{"formula": "BiSb₃O₉", "sg": "P2₁/m, #11", "xc": "r²SCAN", "linear pressure coefficient of Eg [meV/GPa]": 54.4, "calculated band gap volume deformation potential [eV]": -7.60, "calculated direct band gap deformation potential ∂Eg,dir/∂ln V [eV]": -7.99, "inverse volume compressibility [GPa]": 140}
{"formula": "Bi₃ScO₆", "sg": "R-3, #148", "case": "substitutional F on the O site, Wyckoff site 18f, x = 0.02, y = 0.17, z = 0.88, optimal growth conditions for forming this defect", "xc": "r2SCAN with HSE06 band edges", "remark": "further charges may be stable", "defect formation enthalpy with the Fermi energy at midgap [eV]": 0.05}
{"formula": "BaSr₂Ca₂F₁₀", "sg": "I4/mmm, #139", "case": "evaluated at temperature T = 300 K", "xc": "r²SCAN", "cubic anharmonic force as a percentage of the harmonic force at classical thermal displacements": 20, "percentage contribution of four-phonon processes to the scattering of heat-carrying phonons": 10, "coherences' conductivity κC as a percentage of total lattice thermal conductivity": 14}
{"formula": "alpha-ferric fluoride", "xc": "r2SCAN+U", "highest magnetic moment on any atom [μB]": 4.08, "saturation magnetization [T]": 0.00, "lowest energy among non-FM spin configurations, referenced to FM [meV per magnetic atom]": -134.6, "experiment": "ordered moment 4.45 μB (rhombohedral, for Fe, neutron diffraction), saturation magnetisation 0.004 T (300 K, weak net moment of antiferromagnet)"}
{"formula": "SrLa₂YIr", "sg": "P4/mmm, #123", "xc": "r²SCAN", "spectral position of the reflectivity minimum [nm]": 660, "reflectivity at the bottom of the spectral dip [%]": 47}
{"formula": "Mg2NbO3", "sg": "C2/m", "case": "on the lattice of Mg2VO3", "xc": "r²SCAN", "electronic density of states near the Fermi level (within about 0.4 eV) [states/eV per atom]": 0.161, "maximum zone-centre vibrational frequency of the computational cell [cm-1]": 701.4}
{"formula": "Mo(110) on top of B-terminated ZrB₂(0001)", "xc": "r2SCAN+rVV10", "interfacial cleavage energy [J m-2]": 5.93, "work of adhesion Wad (at most 2γ_metal) [J m-2]": 5.93, "θc [degrees]": 41, "interfacial separation [Å]": 1.84}
{"formula": "lead uranate", "sg": "Pbcm, #57", "xc": "r²SCAN", "formation enthalpy [eV atom⁻¹]": -2.7}